* cubic K$_{2}$B$_{12}$H$_{12}$ (space group #202): r²SCAN maximum phonon frequency 2603 cm⁻¹, mean phonon frequency 978 cm⁻¹, Debye temperature from the first moment of the phonon density of states 1876 K, largest phonon band gap 1452 cm⁻¹, zero-point vibrational energy (ZPVE) 181.8 meV per atom, specific heat at constant volume at 298 K 1.12 kJ/(kg K)
* I41/amd Sn(100) on Pnma CaSc2O4(100): r2SCAN+rVV10 minimum distance across the interface d$_{min}$ 2.19 Å, interfacial dipole shift 1.45 eV
* Mg3AgIn12 (space group P4/mmm): r²SCAN single-crystal elastic constant C11 60.0 GPa, single-crystal elastic constant C12 40.9 GPa, single-crystal elastic constant C13 38.9 GPa, single-crystal elastic constant C33 62.0 GPa
* Li2MnRhO6 (space group C2): r²SCAN electron density-of-states effective mass 5.8 mₑ, N$_{c}$ at 300 K 3.5e+20 per cm³, energy separation to the next conduction band of the same spin 0.20 eV, effective hole mass 2.3 mₑ, hole DOS effective mass 4.7 mₑ, N$_{V}$ (300 K) 2.6e+20 per cm³
* hexagonal Sc$_{2}$CPo (space group #194): r²SCAN enthalpy of formation -0.83 eV atom⁻¹
* UPd5Al2 (space group #139): r²SCAN shear modulus of elasticity 52 GPa, elastic modulus (E) 140 GPa
* orthorhombic FrOH·H$_{2}$O (space group #38): r²SCAN enthalpy of formation -1.27 eV atom⁻¹
* Tl2Mn2O7 (space group Fd-3m), at 300 K: r2SCAN+U frequency at 50% cumulative lattice thermal conductivity for 100 nm grains 88 cm⁻¹, frequency at 90% cumulative lattice thermal conductivity for 100 nm grains 435 cm⁻¹
* monoclinic ZrO$_{2}$ (space group #14), Ca–Ta defect pair (Ca$_{\mathrm{Zr}}$–Ta$_{\mathrm{Zr}}$): r²SCAN (remark: the host may rearrange around Ca_Zr–Ta_Zr(+1)) (-/+) defect level above the top of the valence band 0.33 eV
* rhombohedral ordered Mg$_{0.4}$Cd$_{0.2}$Zn$_{0.4}$Se (space group #160): SCAN (remark: doubtful: it includes the strain energy of another functional's geometry) enthalpy of formation -1.01 eV atom⁻¹
* tetragonal CuGa$_{3}$As$_{2}$Se$_{2}$ (space group #115): r²SCAN rms displacement of Se along c at 298 K 0.090 Å, square root of the mean-square displacement (MSD) of Se along an axis normal to c at 298 K 0.092 Å
* Engel's salt (KMgH$_{9}$C$_{2}$O$_{10}$), positive charge carriers (holes): r2SCAN + spin-orbit coupling (remark: The holes are so heavy that they may hop rather than move in bands, which the calculation assumes) Seebeck coefficient at 600 K and a carrier concentration of 1e+18 cm⁻³ 802 uV/K, Seebeck coefficient at 600 K and a carrier concentration of 1e+19 cm⁻³ 603 uV/K, Seebeck coefficient at 600 K and a carrier concentration of 1e+20 cm⁻³ 404 uV/K, Seebeck coefficient at 600 K and a carrier concentration of 1e+21 cm⁻³ 199 uV/K
* Al3As2Bi (space group Imm2): GGA-PBEsol theoretical band gap 0.53 eV
* rhombohedral La$_{8}$Sb$_{3}$PTe$_{4}$ (space group #166): r2SCAN+rVV10 incompressibility 60 GPa
* rhombohedral SnCd$_{3}$S$_{2}$Se$_{2}$ (space group #160): PET-MAD-S 1.6 (machine-learned potential) incompressibility 66 GPa
* CaMn3O6 (space group P21/c): r2SCAN+U incompressibility 134 GPa